Computed values

GGA-PBE run on monoclinic ScAlO3 (scandium aluminate) (C2/m) finished: unit-cell volume (Z = 4) = 230.5 Å³
GGA-PBE run on trigonal GaAl2H9 (P-3m1) finished: unit-cell volume = 123.3 Å³, number of atoms in the cell = 12
rev-vdW-DF2 run on orthorhombic K2CuAgHf2O6 (Amm2) finished: unit-cell volume (24 atoms) = 385.0 Å³
r²SCAN run on tetragonal ZrRuN (P4/nmm) finished: unit-cell volume = 84.42 Å³, number of atoms in the cell = 6
GGA-PBEsol run on rhombohedral PbSn(PO4)2 (R-3) finished: unit-cell volume (hexagonal axes, Z = 3) = 441.7 Å³
PET-OMat-S (machine-learned potential) run on monoclinic HgPbMg2Te4 (C2/m) finished: unit-cell volume (16 atoms) = 473.7 Å³
r²SCAN run on cubic Cs2NaIrF6 (Fm-3m) finished: unit-cell volume = 669.6 Å³, number of formula units Z = 4, volume per atom = 16.74 Å³
MACE-MPA-0 (machine-learned potential) run on monoclinic Y6GeTe3Se2 (C2/m) finished: unit-cell volume (24 atoms) = 649.3 Å³
PET-OMat-S (machine-learned potential) run on trigonal CaMg2Sb2 (P-3m1) finished: unit-cell volume = 144.4 Å³, number of formula units Z = 1, volume per atom = 28.88 Å³
r2SCAN+D3(BJ) run on monoclinic Zr2TiSe4S2 (C2/m) finished: unit-cell volume = 423.1 Å³, number of atoms in the cell = 18
r²SCAN run on monoclinic BaSrMg4BiAs3 (C2/m) finished: unit-cell volume (40 atoms) = 1114 Å³
GGA-PBEsol run on tetragonal HfZrSi2O8 (P-42m) finished: unit-cell volume = 119.3 Å³, number of formula units Z = 1
r²SCAN run on monoclinic CuGaBr4 (C2) finished: unit-cell volume = 357.4 Å³, number of formula units Z = 2
HISS+SOC run on Hf3Zr (P-6m2) finished: unit-cell volume (4 atoms) = 91.99 Å³
r²SCAN run on Li8Te3O (Pm-3m) finished: unit-cell volume = 223.9 Å³, number of formula units Z = 1
r²SCAN run on monoclinic Na2YIrO6 (P21/c) finished: unit-cell volume = 251.0 Å³, number of formula units Z = 2